First-principles data

compound; space group; system; theory; result
Na3PaU2N6; C2/m, no. 12; -; r2SCAN; magnetic moment 0.00 μ_B/atom
Ti2Co3Si; P63/mmc; -; r2SCAN; "imaginary dielectric function ε2 (interband only) at 3 eV 19; imaginary dielectric function ε2 (interband only) at 5 eV 8.9"
ordered Ba0.5Sr0.5AlF5; C2, no. 5; keeping the BaSrGa2F10 lattice; HSE06+BSE; "binding energy of the lowest Q = 0 exciton 1.870 eV; index of refraction at 589 nm (excitons included) 1.448"
BaPt2Bi2; I4/mmm, no. 139; -; r2SCAN+rVV10; density of states at the Fermi level with spin-orbit coupling 0.56 per eV per atom
CdGeAsP; I2_12_12_1, no. 24; -; r2SCAN; cv at 298 K 0.315 J g⁻¹ K⁻¹
Ca4Zn2Ga; R-3m, no. 166; -; r2SCAN; "G 17.6 GPa; Young's modulus 44.0 GPa; negative ratio of transverse to axial strain 0.25; density 3.08 g/cm3; bulk modulus under hydrostatic loading 29.1 GPa; AU 0.14"
2H-NbS2; P63/mmc; -; r2SCAN+rVV10; "Nb 4d partial density of states at the Fermi level per eV per Nb atom 1.33; S 3p partial density of states at the Fermi level per eV per S atom 0.24"
Zr3CSe3; P2_1/m, no. 11; -; r2SCAN; V/N 20.0 Å^3/atom
TlCoPaS3; Cmcm, no. 63; -; r2SCAN; "Js 0.083 T; Fermi-level spin polarization -100 %"
Zr7O8N4; P1, no. 1; -; HSE06; "theoretical minimum direct energy gap 4.24 eV; density 5.93 g/cm3; energy above the convex hull of competing phases 31 meV/atom"
Ag2CdSnSe3S; Cm, no. 8; Sr-on-Ag substitution (SrAg), at the allowed chemical potentials that minimize its formation energy; r2SCAN+rVV10 with HSE06 band edges; formation energy with the Fermi level at midgap 1.24 eV
Y2CuSi; Amm2, no. 38; -; r2SCAN; "real dielectric function ε1(633 nm) 0.36; ε″(633 nm) 16"
PdPtF6; R-3, no. 148; -0.5% [0001] uniaxial strain; PBEsol+DMFT; "maximum long-time d-shell magnetic moment in the paramagnetic phase 1.766 μB; largest instantaneous d-shell magnetic moment 1.834 μB"
In2Ga4O9; P-3c1, no. 165; -; r2SCAN; "density 6.77 g/cm3; energy above the convex hull of competing phases 49 meV/atom; energy of cohesion 4.71 eV atom⁻¹"
La4NiO8; Cmmm, no. 65; -; r2SCAN; "energy above hull (E_hull) 53 meV/atom; energy of cohesion 6.36 eV atom⁻¹; density 6.88 g/cm3"
NaBiCr2O8; I-4m2, no. 119; -; r2SCAN; "G 26.6 GPa; Young's modulus 71.6 GPa; negative ratio of transverse to axial strain 0.35; density 4.66 g/cm3; bulk modulus under hydrostatic loading 75.3 GPa; AU 5.0"